D022 VPt₃ (space group I4/mmm), -0.75% uniaxial strain along [110] by PBEsol+DMFT -> γ_el 17.320 mJ/(mol K²)
LaTiC (lanthanum titanium carbide) (space group Pmmn) by PBEsol+DMFT -> γ_el 9.096 mJ/(mol K²)
Rh-Co compound RhCo (space group P-3m1), (10-10) face, 4.5 Å film by PBEsol+DMFT -> γ_el 34.42 mJ/(mol K²)
Ti2N (space group R-3m), on the lattice of Mo2N by PBEsol+DMFT -> γ_el 10.482 mJ/(mol K²)
V (space group Im-3m) by PBEsol+DMFT -> γ_el 5.547 mJ/(mol K²); vs measured: Sommerfeld coefficient = 9.82 mJ/(mol K²)
Ru-Ga compound Ru₂Ga₃ (space group I4/mmm), +0.75% uniaxial strain along [100] by PBEsol+DMFT -> γ_el 4.520 mJ/(mol K²)
LaCr₂Si₂C (space group P4/mmm), -1% uniaxial strain along [001] by PBEsol+DMFT -> γ_el 18.912 mJ/(mol K²)
Nb-Co compound NbCo₈ (space group I4/mmm), on the lattice of MnCo8 by PBEsol+DMFT -> γ_el 94.23 mJ/(mol K²)
Hf2TiPd2Ni2Sb4 (space group Pm), at 8 GPa by PBEsol+DMFT -> γ_el 7.63 mJ/(mol K²)
La-Fe-Cu-Al compound LaFeCuAl₅ (space group C2) by PBEsol+DMFT -> γ_el 12.352 mJ/(mol K²)
ScFe₂CoC (scandium iron cobalt carbide) (space group P4/mmm) by PBEsol+DMFT -> γ_el 30.875 mJ/(mol K²)
Ru-Au compound RuAu (space group P-3m1) by PBEsol+DMFT -> γ_el 4.280 mJ/(mol K²)
Ta4ReWMn2 (space group Pmm2) by PBEsol+DMFT -> γ_el 12.408 mJ/(mol K²)
Cr3NAs (space group I4/mcm) by PBEsol+DMFT -> γ_el 22.295 mJ/(mol K²)
Nb2CP2 (space group C2/m) by PBEsol+DMFT -> γ_el 3.655 mJ/(mol K²)
Cu2Co2In3Sn (space group Pmm2), on the lattice of Cu2Au2In3Sn by PBEsol+DMFT -> γ_el 67.848 mJ/(mol K²)